formula, space group, method, magnetic moment per formula unit [μB]
BiCu₂F₇, C2/c, DFT-r2SCAN, 0.00